compound, symmetry, case, method, remark, result, measured
Nb3SBr4Cl3, #156, -, HSE06 hybrid DFT, -, computed minimum vertical gap between the valence and conduction bands 1.71 eV; computed energy gap including spin-orbit interaction 1.71 eV, -
Sr2Pb2CuFeO6, #30, -, HSE06 hybrid DFT, -, computed minimum vertical gap between the valence and conduction bands 2.75 eV; computed energy gap including spin-orbit interaction 2.21 eV, -
RuSi0.25Ge0.75, #198, random alloy, HSE06 hybrid DFT, -, computed minimum vertical gap between the valence and conduction bands 0.74 eV; computed Eg bowing factor 0.16 eV, -
Ba4IrO6(O2), #152, -, HSE06 hybrid DFT, -, computed minimum vertical gap between the valence and conduction bands 2.07 eV, -
CuAuWTe4, #112, -, HSE06 hybrid DFT, -, computed minimum vertical gap between the valence and conduction bands 1.14 eV, -
thortveitite (Sc2Si2O7), C2/m, -, r2SCAN meta-GGA, -, computed minimum vertical gap between the valence and conduction bands 5.13 eV, -
zinc sulfide polytype 54R, -, -, HSE06 hybrid DFT, -, computed minimum vertical gap between the valence and conduction bands 3.38 eV; computed energy gap including spin-orbit interaction 3.36 eV, "ZnS (sphalerite, F-43m): band gap 3.7 eV (0 K); ZnS (zincblende, F-43m): band gap 3.7 eV (300 K)"
LaAsS3, #33, -, HSE06 hybrid DFT, -, computed minimum vertical gap between the valence and conduction bands 1.84 eV, -
K2MgPa2Se6, C2/m, -, HSE06 hybrid DFT, -, computed minimum vertical gap between the valence and conduction bands 2.20 eV, -
BaCu2TiS4, #23, -, r2SCAN meta-GGA, -, computed minimum vertical gap between the valence and conduction bands 0.87 eV, -
Sr3CaCoO6, #167, -, HSE06 hybrid DFT, -, computed minimum vertical gap between the valence and conduction bands 3.03 eV, -
Na2Sr3PbO6, #12, -, r2SCAN meta-GGA, -, computed minimum vertical gap between the valence and conduction bands 2.06 eV; computed energy gap including spin-orbit interaction 2.06 eV, -
half-Heusler ZrCoSb, -, -, revPBE+D3, -, computed minimum vertical gap between the valence and conduction bands 1.81 eV, -
CuMgP2O7, #2, -, r2SCAN meta-GGA, -, computed minimum vertical gap between the valence and conduction bands 1.95 eV, -
Al3O3(PO4), #160, -, HSE06 hybrid DFT, -, computed minimum vertical gap between the valence and conduction bands 7.49 eV; computed energy gap including spin-orbit interaction 7.41 eV, -
RbMn(NO2)3, #146, -, HSE06 hybrid DFT, -, computed minimum vertical gap between the valence and conduction bands 3.99 eV, -
Li3PrP2, #164, -, HSE06 hybrid DFT, 4f levels left out, computed minimum vertical gap between the valence and conduction bands 1.36 eV, -
Ba2CdThTe5, #36, -, r2SCAN+rVV10, -, computed minimum vertical gap between the valence and conduction bands 1.25 eV; computed energy gap including spin-orbit interaction 0.95 eV, -
D-type erbium(III) sulfide, -, -, rev-vdW-DF2, 4f levels left out, computed minimum vertical gap between the valence and conduction bands 1.37 eV, "band gap 2.58 eV (monoclinic, single crystal)"
Gd2NpN4, Pbam, -, HSE06 hybrid DFT, -, computed minimum vertical gap between the valence and conduction bands 2.62 eV, -
RbCeMgCl6, #163, -, r2SCAN+U, -, computed minimum vertical gap between the valence and conduction bands 2.16 eV, -
GeSi2O6, #15, -, HSE06 hybrid DFT, -, computed minimum vertical gap between the valence and conduction bands 6.82 eV, -
TlInP2, #122, -, HSE06 hybrid DFT, -, computed minimum vertical gap between the valence and conduction bands 0.48 eV; computed energy gap including spin-orbit interaction 0.44 eV, -
KCuTiS3, #11, -, HSE06 hybrid DFT, -, computed minimum vertical gap between the valence and conduction bands 1.02 eV; computed energy gap including spin-orbit interaction 0.93 eV, -
Aurivillius-phase strontium bismuth niobate, #36, -, vdW-DF3-opt2, -, computed minimum vertical gap between the valence and conduction bands 2.40 eV, band gap 3.43 eV (orthorhombic)
AcAg2HgF8, #2, -, HSE06 hybrid DFT, -, computed minimum vertical gap between the valence and conduction bands 0.07 eV, -